DFT results

With DFT (r2SCAN), we obtain for Sc3Zr2Si3 (P63/mcm) a resistivity times mean free path along worst axis of 22.0 ×10⁻¹⁶ Ω m².
Calculations on silicon carbide (SiC) (Pnnm) with DFT (r2SCAN) yield a lattice constant a of 5.093 Å, a lattice constant b of 5.549 Å, a lattice constant c of 3.072 Å, a density of 3.068 g/cm³ and a mean distance to the nearest neighbour of 1.754 Å. In the lab, SiC (4-layer polytype, P63mc) shows a density of 3.21 g/cm³ (ceramic, sintered, mixed 4H/6H, powder with 0.6 wt% O).
Calculations on NaNpCl4 (Imma) with hybrid DFT (HSE06) yield a calculated band gap of 3.74 eV.
With r2SCAN+rVV10, we obtain for C12H32Br2NiO4S6 (P-1) a mean Bader basin volume (Ni) of 10.2 Å³, a mean Bader basin volume (H) of 4.8 Å³, a mean Bader basin volume (C) of 8.9 Å³, a mean Bader basin volume (O) of 20.0 Å³, a mean Bader basin volume (S) of 20.7 Å³ and a mean Bader basin volume (Br) of 39.0 Å³.
Calculations on La3Ni2In7 (Cmmm) with DFT (r2SCAN) yield an electrons per atom (filled shells, La 5d) of 2.2, a band centre from the Fermi level (filled shells, La 5d) of -1.91 eV, an electrons per atom (filled shells, La 4f) of 0.1, a band centre from the Fermi level (filled shells, La 4f) of -1.31 eV, an electrons per atom (filled shells, Ni 3d) of 8.9 and a band centre from the Fermi level (filled shells, Ni 3d) of -1.67 eV.
Calculations on CB electrons in Ba2GaTaO6 (Fm-3m) with HSE06 with spin–orbit coupling yield a Seebeck coefficient at 900 K (doping 1e+18 per cm³) of -797 μV/K, a Seebeck coefficient at 900 K (doping 1e+19 per cm³) of -599 μV/K, a Seebeck coefficient at 900 K (doping 1e+20 per cm³) of -402 μV/K and a Seebeck coefficient at 900 K (doping 1e+21 per cm³) of -212 μV/K.
Calculations on Hf3ZrCN2 (R3m) (+4.5% uniaxial strain along [11-20]) with DFT-PBEsol yield a lattice constant a of 3.216 Å, a lattice constant c of 31.33 Å, a density of 11.54 g/cm³, a mean distance to the nearest neighbour of 2.210 Å, a shortest distance from C to its first shell of neighbours of 2.203 Å and a longest distance from C to its first shell of neighbours of 2.328 Å.
With DFT (r2SCAN), we obtain for CeEu2Si4 (Immm) a unscreened plasma energy of free electrons of 2.22 eV, a least unscreened plasma energy over polarisations of 1.59 eV, a lowest plasmon of 13.99 eV, a sunlight absorbed by an opaque piece of 52 %, a daylight through a 10 nm film of 34 % and a width of hyperbolic range of 0.00 eV.
With r2SCAN+rVV10, we obtain for tetragonal TiIr ([001]–[100] shear strain: +5.4%) a density of states within about 0.2 eV of the Fermi level of 0.858 states/eV per atom, a mean Fermi velocity of 4.586 10⁵ m/s, an energy relative to the unstrained cell of 11.06 meV/atom and a shear stress of 4.448 GPa.
With r2SCAN+rVV10, we obtain for Hg2UCl5 (I4/mmm) a formation energy of -1.48 eV per atom.
Calculations on thallium lead iodide (TlPbI3) (Cmcm) with r2SCAN+rVV10 shifted to the HSE06 gap yield a refractive index at long wavelengths of 2.49, an electronic permittivity of 6.22, a refractive index at 589 nm of 2.71, a birefringence at long wavelengths of 0.083, a birefringence at 589 nm of 0.107 and a Abbe number of 8.4.
With hybrid DFT (HSE06), we obtain for diaspore-type scandium oxyhydroxide a calculated band gap of 6.54 eV.
With HSE06 with spin–orbit coupling, we obtain for CB electrons in SrCaZnN2 (I4mm) a highest power factor over relaxation time (300 K) of 20 ×10¹⁰ W/(m K² s), a highest power factor over relaxation time (600 K) of 53 ×10¹⁰ W/(m K² s) and a highest power factor over relaxation time (900 K) of 84 ×10¹⁰ W/(m K² s).
Calculations on ordered BaMg0.5Zn1.5 (Cmcm) with DFT (r2SCAN) yield a formation energy of -0.15 eV per atom.
Calculations on Y2IrSn2 (C2/m) with DFT (r2SCAN) yield an interband ε2 (3 eV) of 14 and an interband ε2 (5 eV) of 8.9.
With r2SCAN with spin–orbit coupling, we obtain for valence-band holes in zircon-type hafnium silicate a highest power factor over relaxation time (300 K) of 9.3 ×10¹⁰ W/(m K² s), a highest power factor over relaxation time (600 K) of 33 ×10¹⁰ W/(m K² s) and a highest power factor over relaxation time (900 K) of 54 ×10¹⁰ W/(m K² s).
With DFT (r2SCAN), we obtain for ordered AlP0.2Sb0.8 (I-4) a formation energy of -0.34 eV per atom.
With AM05, we obtain for a neutral La-on-Ca antisite in CaLaCo4 (F-43m) (24-atom cell) a density of states within about 0.4 eV of the Fermi level of 1.389 states/eV per atom, a spin polarisation near the Fermi level of -59.02 %, a net spin moment of the cell of 15.29 μB and a largest spin moment on one atom of 1.141 μB.
Calculations on RbMgPO4·6H2O (Pmn21) with r2SCAN and r2SCAN+rVV10 (remark: has imaginary modes) yield an electronic permittivity of 2.27, a refractive index of 1.51, a birefringence of 0.003, a reflectance below the gap of 0.041, an electronic polarisability of 16.4 Å³ per formula unit and a highest polar longitudinal frequency of 3550 cm-1.
Calculations on La2Au3Ga4Ge (P-4m2) with DFT (r2SCAN) yield a quadrupole coupling size (Ge) of 62.9 MHz and a highest NQR line (Ge) of 10.5 MHz.
Calculations on Fe2TaTe3 (P21/m) with r2SCAN+rVV10 yield a field gradient Vzz (Ta) of -17.2 ×10²¹ V/m², a field gradient's asymmetry (Ta) of 0.01, a quadrupole coupling size (Ta) of 1320 MHz and a highest NQR line (Ta) of 283 MHz.
Calculations on bismuth triborate (BiB3O6) (Pca21) with DFT (r2SCAN) yield a rms displacement along one axis at 298 K (Bi) of 0.074 Å, a rms displacement along one axis at 298 K (B) of 0.060 Å and a rms displacement along one axis at 298 K (O) of 0.066 Å.
Calculations on an As dopant on a Ge site in ordered Sn0.125Ge0.875Te (R3m) (9b site (0.17, 0.83, 0.33)) with r2SCAN+rVV10 with HSE06 band edges yield a unpaired electrons (charge +1) of 0.00 and a unpaired electrons (charge 0) of 1.
With DFT (r2SCAN), we obtain for Ba2In6Ge3 (P-62m) (remark: elastically unstable) an elastic constant (C11) of 44.8 GPa, an elastic constant (C12) of 46.0 GPa, an elastic constant (C13) of 30.3 GPa, an elastic constant (C33) of 63.5 GPa and an elastic constant (C44) of 1.1 GPa.
With hybrid DFT (HSE06), we obtain for BaMoAsO6 (P312) a calculated band gap of 2.20 eV.
With r2SCAN with spin–orbit coupling, we obtain for K2NiF4-type potassium tetrafluoromanganate(II) a magnetic anisotropy constant of 0.054 MJ/m³ and a magnetic anisotropy energy of 0.039 meV per magnetic atom.
With DFT (r2SCAN), we obtain for Li3AlSiO5 (Pna21) a powder d of 0.35 pm/V, a largest d with pump and harmonic polarised alike of 0.84 pm/V and a Miller ratio of 0.086 pm/V.
With r2SCAN+rVV10, we obtain for orthorhombic BaTiO3(100) covered by hexagonal Ti(10-11) a shortest distance across of 1.99 Å and an interface dipole of -0.27 eV.
With r2SCAN+U, we obtain for ZnSnVF6 (P-31c) a sizes of spin moments (with spin-orbit coupling, V) of 2.28 μB and a net spin moment (with spin-orbit coupling) of 3.00 μB per formula unit.
Calculations on non-crystalline 82.4ZrO2-17.6La2O3 (mol%) with r2SCAN+rVV10 (remark: a learned potential made the glass) yield a Cahill-Pohl minimum thermal conductivity at 300 K of 0.94 W/(m K), a Cahill-Pohl minimum thermal conductivity at high temperature of 1.1 W/(m K), a longitudinal speed of sound of 5.44 km/s and a transverse speed of sound of 2.77 km/s.
With r2SCAN+rVV10, we obtain for Fr3Ag2Br7 (I4/mmm) a states at the Fermi level of 0.19 per eV per atom.
With r2SCAN+U+rVV10 shifted to the HSE06 gap, we obtain for V2IBr3 (C2/m) a refractive index at long wavelengths of 2.00, an electronic permittivity of 4.01, a refractive index at 589 nm of 2.05, a birefringence at long wavelengths of 0.066, a birefringence at 589 nm of 0.076 and a Abbe number of 27.